## KNa₂ScBr₆ in R3, neutral Br monovacancy (V_Br) (next to 1 Sc), calculated in a cell of 40 atoms
DFT (r2SCAN) results
calculated widest gap near the Fermi level: 3.726 eV
calculated gap between filled and empty levels: 0.000 eV

## AgHg₂InS₄ in Cm, Sb dopant on a Hg site (Sb_Hg) (site 1 of 2), 1-in-8 replacement
hybrid DFT (HSE06) results
calculated widest gap near the Fermi level: 0.860 eV
calculated gap between filled and empty levels: 0.000 eV

## MgCd₂Se₃ in Cm
r2SCAN+rVV10 results
calculated widest gap near the Fermi level: 1.569 eV
calculated gap between filled and empty levels: 1.569 eV

## Sn2Ge2SeTe3 in R3m, Au substituting for Ge (next to 3 Se and 3 Te), 1 in 8
mBEEF results
calculated widest gap near the Fermi level: 0.221 eV
calculated gap between filled and empty levels: 0.000 eV

## Cs₂CoS₂F in P3̄m1, K dopant on a Cs site (K_Cs), 1-in-8 replacement
evGW0@r2SCAN results
calculated widest gap near the Fermi level: 2.033 eV
calculated gap between filled and empty levels: 2.033 eV

## MgScAg₂F₇ in Imm2
DFT (r2SCAN) results
calculated widest gap near the Fermi level: 2.514 eV
calculated gap between filled and empty levels: 2.514 eV

## Ga₂MnWO₈ in Cmmm, Sn dopant on a Ga site (Sn_Ga), 1-in-8 replacement
DFT (r2SCAN) results
calculated widest gap near the Fermi level: 0.761 eV
calculated gap between filled and empty levels: 0.000 eV

## GeSb4S7 in P-3m1, Cu substituting for Ge, 1 in 4
rev-vdW-DF2 results
calculated widest gap near the Fermi level: 0.340 eV
calculated gap between filled and empty levels: 0.000 eV

## MgCdZn₂Te₄ in P3m1, Se dopant on a Te site (Se_Te) (next to 4 Zn), 1-in-16 replacement
DD-RSH-CAM results
calculated widest gap near the Fermi level: 2.169 eV
calculated gap between filled and empty levels: 2.169 eV

## CsAgBr2Cl in I4/mmm, neutral Br-on-Cl antisite, 30-atom cell
SCAN results
calculated widest gap near the Fermi level: 2.184 eV
calculated gap between filled and empty levels: 0.000 eV

## Ga₃Al₅P₄As₄ in P1, Sn dopant on a Ga site (Sn_Ga) (site 3 of 3), 1-in-6 replacement
hybrid DFT (HSE06) results
calculated widest gap near the Fermi level: 1.799 eV
calculated gap between filled and empty levels: 0.000 eV

## KMgTlSiTe₄ in I222, Br dopant on a Te site (Br_Te), 1-in-16 replacement
r2SCAN+D3(BJ)-ATM results
calculated widest gap near the Fermi level: 0.862 eV
calculated gap between filled and empty levels: 0.862 eV

## InGaZnO4 in R3m
DD-r2SCANH results
calculated widest gap near the Fermi level: 4.036 eV
calculated gap between filled and empty levels: 4.036 eV
experiment: InGaZnO4 (R-3m): band gap = 3.5 eV (single crystal)

## Y₃BiO₇ in Cmcm
vdW-DF3-opt2 results
calculated widest gap near the Fermi level: 1.424 eV
calculated gap between filled and empty levels: 1.424 eV

## WMo₂S₃Se₃ in P3m1, Bi dopant on a Se site (Bi_Se) (site 2 of 3), 1-in-12 replacement
HSE06+D3(BJ) results
calculated widest gap near the Fermi level: 0.733 eV
calculated gap between filled and empty levels: 0.000 eV

## hexagonal perovskite BaNiO₃
vdW-DF2 results
calculated widest gap near the Fermi level: 1.251 eV
calculated gap between filled and empty levels: 1.251 eV